Compound & Space group & Method & Result \\
\hline
CuCsTe$_{3}$ & C2/c & HSE & unit cell volume (20 atoms) 761.4 Å³ \\
SnFe$_{6}$Si & R$\bar{3}$m & GGA-PBEsol & unit cell volume (hexagonal axes) 281.0 Å³; number of formula units Z 3 \\
CoFeSi & Pnma & GGA-PBE & unit cell volume 131.8 Å³; number of formula units Z 4 \\
SnSSe & P6$_{3}$mc & rev-vdW-DF2 & unit cell volume 148.7 Å³; number of atoms in the cell 6 \\
Fe$_{3}$Mn & R$\bar{3}$m & GGA-PBEsol & unit cell volume (hexagonal axes, 12 atoms) 128.7 Å³; volume per atom 10.72 Å³ \\
Cd$_{2}$ZnHgSSe$_{3}$ & Cm & HSE & unit cell volume 426.1 Å³; number of formula units Z 2; volume per atom 26.63 Å³ \\
β-tin(IV) nitride & P6$_{3}$/m & GGA-PBEsol & unit cell volume (Z = 2) 232.1 Å³ \\
Nb$_{6}$VTi & P4/mmm & GGA-PBEsol & unit cell volume 134.7 Å³; number of atoms in the cell 8; volume per atom 16.83 Å³ \\